First-principles data

Compound  Space group  Case  Method  Result
tetragonal Ag₂GeSe₄Zn  I4̄  Sb replacing Ge  r2SCAN with HSE06 band edges  transition level above valence band (+1/0) 0.81 eV; transition level below conduction band (+1/0) 0.45 eV; transition level above valence band (0/-1) 1.24 eV; transition level below conduction band (0/-1) 0.01 eV
ScGa2  Imma  (011) surface, ending in Ga over ScGa  DFT (r2SCAN)  surface energy 1.2 J/m²